Task: estimate the r2SCAN+rVV10 result for LiPdRuF6 [P312].
Answer: enthalpy of formation -2.03 eV per atom

Q: What does PBEsol give for SrCu2As2 [I4/mmm]?
A: The frequency of the lowest Γ-point optical mode (negative values denote imaginary frequencies) is -50.08 cm-1.

Task: estimate the r2SCAN+U result for Cr5O8 [P-1].
Answer: enthalpy of formation -2.28 eV per atom

Q: What does PBEsol, at the ground state's structure give for LiLuO2 [I41/amd]?
A: The Ce(III) 5d level depth below EC (est.) is -0.04 eV.

Q: What does HSE06 give for RbBeSbF6 [P21]?
A: The calculated Eg^dir is 7.02 eV.

Q: What does r²SCAN give for the (010) facet of Zr2Ti2VN5 [Imm2] (d_slab = 6.5 Å)?
A: The magnetic moment is 0.10 μB/atom.

Task: estimate the PBEsol result for Hf3AsSe3 [P63/m].
Answer: crystallographic density Dx 8.37 g cm⁻³ and DOS(EF) 0.55 per eV per atom

Q: What does LDA give for Sr2ClF3 [Pn-3m]?
A: The enthalpy of formation is -3.62 eV per atom.

Task: estimate the r2SCAN+rVV10 result for a free-standing 2D crystal of TaSe2 [P63/mmc] (N = 2 layers).
Answer: N(E) within ~0.2 eV of EF 0.769 states/eV per atom

Q: What does PBE give for antifluorite Rb2Se ((001) in-plane biaxial strain of +1.2%)?
A: The E(ε) − E(0) is 0.826 meV per atom and the average in-plane stress (tensile positive) is 0.328 GPa.

Q: What does r²SCAN give for EuPdH3 [Pm-3m]?
A: The shear modulus is 40.5 GPa and the elastic modulus (E) is 106 GPa.

Task: estimate the PBE+D3(BJ) result for a free-standing 2D crystal of vulcanite (CuTe) (1-layer slab).
Answer: energy of cleavage 0.57 J/m^2

Task: estimate the PET-OMat-S (machine-learned potential) result for D03 Cu3Al ((001) in-plane biaxial strain of +2.4%).
Answer: frequency of the lowest Γ-point optical mode (negative values denote imaginary frequencies) 148.5 cm-1

Task: estimate the r2SCAN+U result for Rb2NiPdF6 [I4/mmm].
Answer: magnetic moment 0.00 μB/atom

Task: estimate the r2SCAN with independent particles and HSE06's gap, where absorption reaches 1 per μm result for NaMg4AlP4 [C2/m] (remark: by direct transitions alone, 1.02 eV above the indirect gap).
Answer: E(α = 1 μm⁻¹) 2.54 eV

Task: estimate the r2SCAN+U result for Na3Li5Fe4O12 [C2/m].
Answer: enthalpy of formation -1.78 eV per atom